DFT results

| formula | symmetry | functional | result |
|---|---|---|---|
| MoTiB2 | No. 38 | r²SCAN | volume of the conventional unit cell 82.08 Å³; number of formula units Z 2 |
| Cr3Li2S6 | No. 12 | GGA-PBE | cell volume V 363.7 Å³; number of atoms in the cell 22; volume per atom 16.53 Å³ |